Simulation summary

According to r2SCAN+rVV10, ZrN (100) covered by WC (10-10) has a W_sep of 3.09 J/m², a closest atomic contact across the interface of 2.26 Å and a contact potential difference V_CPD of 3.24 eV. At the r2SCAN+rVV10 level, AgInO2 (11-20) covered by ZrTe (11-20) (remark: this method failed a lab check: work of separation) shows a W_sep of 2.36 J/m². At the r2SCAN+rVV10 level, CaTiO3 (100) covered by LiGa (110) (remark: this method failed a lab check: work of separation) shows a W_sep of 1.06 J/m². According to r2SCAN+rVV10, Ge (110) covered by B (11-20) has a W_sep of 2.62 J/m², a closest atomic contact across the interface of 1.98 Å and an interfacial dipole shift of -0.633 eV. According to r2SCAN+rVV10, Ge3N4 (10-10) covered by hexagonal MoS2 (0001) has a W_sep of 0.55 J/m², a closest atomic contact across the interface of 2.41 Å and an interfacial dipole shift of -0.84 eV. At the r2SCAN+rVV10 level, Y2BiO2 (101) covered by TaO2 (110) shows a W_sep of 2.14 J/m², a closest atomic contact across the interface of 1.93 Å and a contact potential difference V_CPD of 1.92 eV. According to r2SCAN+rVV10, BeTe (110) covered by GaAs (110) has a W_sep of 1.41 J/m², a minimum atom–atom separation across the interface of 2.22 Å and a potential step due to the interface dipole of 0.10 eV. At the r2SCAN+rVV10 level, tetragonal GeO2 (110) covered by zinc-blende BN (110) shows a W_sep of 0.20 J/m², a closest atomic contact across the interface of 1.47 Å and an interfacial dipole shift of 0.94 eV. At the r2SCAN+rVV10 level, CaGeN2 (101) covered by BaAl2O4 (0001) shows a W_sep of 2.37 J/m², a closest atomic contact across the interface of 1.91 Å and an interfacial dipole shift of 1.64 eV. According to r2SCAN+rVV10, Im-3m Na(110) on P6/mmm BaAg5(11-21) has a W_sep of 0.933 J/m², a closest atomic contact across the interface of 2.93 Å and a contact potential difference V_CPD of -0.384 eV. According to r2SCAN+rVV10, Au (111) covered by ZrTe2 (0001) has a W_sep of 0.82 J/m², a closest atomic contact across the interface of 2.76 Å and a contact potential difference V_CPD of -0.26 eV. At the r2SCAN+rVV10 level, Fm-3m TiN(100) on P6/mmm YGa2(0001) shows a W_sep of 1.83 J/m², a closest atomic contact across the interface of 2.39 Å and a contact potential difference V_CPD of -0.943 eV. According to r2SCAN+rVV10, Pt2Si (101) covered by Ru2Si (100) has a W_sep of 4.49 J/m², a closest atomic contact across the interface of 2.42 Å and a contact potential difference V_CPD of -0.60 eV. According to r2SCAN+rVV10, ErAs (100) covered by PdCu3 (100) has a W_sep of 2.25 J/m², a closest atomic contact across the interface of 2.55 Å and a contact potential difference V_CPD of 0.87 eV. At the r2SCAN+rVV10 level, AlAs (110) covered by ScVO4 (101) shows a W_sep of 0.741 J/m², a closest atomic contact across the interface of 1.85 Å and an interfacial dipole shift of -1.26 eV. At the r2SCAN+rVV10 level, R-3m PtCoO2(0001) on P63/mmc Zr(0001) shows a W_sep of 7.15 J/m², a closest atomic contact across the interface of 2.50 Å and a contact potential difference V_CPD of 0.93 eV.